Computed values

Calculations on BaCrN2 (0 1 0) (space group Cmce, #64) with RPBE yield an adsorption energy of atomic oxygen at the GGA-RPBE level of -0.411 eV.
Calculations on 1T-platinum(IV) selenide (0001) (space group P-3m1, #164) with RPBE yield an adsorption energy of atomic oxygen at the GGA-RPBE level of 2.45 eV, a ΔE_ads(OOH) at the RPBE level of 5.14 eV and a RPBE adsorption energy of O relative to that of OOH of -2.69 eV.